First-principles data

Ba2SrV2O8 (R3m) by r2SCAN => gap slope with pressure 14.6 meV/GPa, calculated gap slope with log volume -1.18 eV, calculated least direct gap slope with log volume -1.10 eV, hydrostatic bulk modulus 80.8 GPa